{"formula": "Zr2Si2AsTe", "sg": "P4/nmm", "xc": "DFT-r2SCAN", "unit-cell volume (12 atoms) [Å³]": 235.2}
{"formula": "Ag7Au2", "sg": "P-62m", "xc": "DFT-r2SCAN", "unit-cell volume [Å³]": 157.7, "number of atoms in the cell": 9}
{"formula": "MgYPdSi2", "sg": "F222", "xc": "DFT-HSE06", "unit-cell volume (Z = 4) [Å³]": 355.5}
{"formula": "orthorhombic Pb3CdSeTe3", "sg": "Amm2", "xc": "DFT-HSE06", "unit-cell volume (16 atoms) [Å³]": 535.2, "volume per atom [Å³]": 33.45}
{"formula": "tetragonal VHfCN", "sg": "I41md", "xc": "SevenNet-l3i5 (machine-learned potential)", "unit-cell volume [Å³]": 170.7, "number of formula units Z": 4, "volume per atom [Å³]": 10.67}
{"formula": "tetragonal silver magnesium aluminum telluride (AgMg2AlTe4)", "sg": "I-4", "xc": "DFT-HSE06", "unit-cell volume (Z = 2) [Å³]": 516.6}
{"formula": "rhombohedral USOCl2", "sg": "R3m", "xc": "MACE-MPA-0+D3(BJ) (machine-learned potential)", "unit-cell volume (hexagonal axes) [Å³]": 360.2, "number of atoms in the cell": 15}
{"formula": "cristobalite-type BPO4", "sg": "I-4", "xc": "DFT-HSE06", "unit-cell volume (Z = 2) [Å³]": 128.5}
{"formula": "orthorhombic intermetallic LaNbRh2Bi2", "sg": "Pmn21", "xc": "DFT-r2SCAN", "unit-cell volume [Å³]": 284.8, "number of formula units Z": 2}
{"formula": "orthorhombic iridium nickel silicide (Ir3NiSi2)", "sg": "Ibam", "xc": "MACE-MPA-0 (machine-learned potential)", "unit-cell volume (24 atoms) [Å³]": 348.2}
{"formula": "monoclinic cobalt chromium fluoride (CoCrF7)", "sg": "C2/m", "xc": "r²SCAN+U+rVV10", "unit-cell volume (36 atoms) [Å³]": 422.6}
{"formula": "YNiGa3", "sg": "Pnma", "xc": "DFT-r2SCAN", "unit-cell volume (20 atoms) [Å³]": 341.2}
{"formula": "monoclinic Co2Te3O8", "sg": "C2/c", "xc": "DFT-HSE06", "unit-cell volume (52 atoms) [Å³]": 771.7}
{"formula": "rhombohedral sodium iron gallium oxide (Na2FeGaO4)", "sg": "R-3m", "xc": "r²SCAN+U", "unit-cell volume (hexagonal axes, 24 atoms) [Å³]": 249.8, "volume per atom [Å³]": 10.41}
{"formula": "orthorhombic intermetallic Mg2Sc2Zr", "sg": "Fmmm", "xc": "SevenNet-0 (machine-learned potential)", "unit-cell volume [Å³]": 470.8, "number of formula units Z": 4}
{"formula": "hexagonal hafnium titanium cobalt antimonide (Hf3Ti3CoSb2)", "sg": "P-62m", "xc": "optB88-vdW", "unit-cell volume [Å³]": 173.4, "number of atoms in the cell": 9}
{"formula": "tetragonal intermetallic MgAg2Cu", "sg": "I4/mmm", "xc": "vdW-DF3-opt1", "unit-cell volume [Å³]": 125.7, "number of formula units Z": 2}
{"formula": "orthorhombic molybdenum chromium oxide (MoCr3O8)", "sg": "Cmmm", "xc": "SevenNet-0 (machine-learned potential)", "unit-cell volume (Z = 2) [Å³]": 255.7}
{"formula": "HfZrB2", "sg": "Amm2", "xc": "DFT-PBEsol", "unit-cell volume [Å³]": 103.4, "number of formula units Z": 2}
{"formula": "alpha-Sr2CrO4", "xc": "DFT-PBEsol", "unit-cell volume (Z = 2) [Å³]": 177.5}
{"formula": "orthorhombic lithium scandium oxide (LiSc2O3)", "sg": "Immm", "xc": "r²SCAN+rVV10", "unit-cell volume [Å³]": 122.0, "number of formula units Z": 2}
{"formula": "antifluorite rubidium sulfide", "xc": "revPBE+D3(BJ)", "unit-cell volume (12 atoms) [Å³]": 473.3}
{"formula": "Sr3Ru2Sb4O18", "sg": "P-31m", "xc": "DFT-r2SCAN", "unit-cell volume [Å³]": 385.8, "number of formula units Z": 1}
{"formula": "TmBiTe3", "sg": "R3m", "xc": "HSE06+D3", "unit-cell volume (hexagonal axes, Z = 3) [Å³]": 472.7}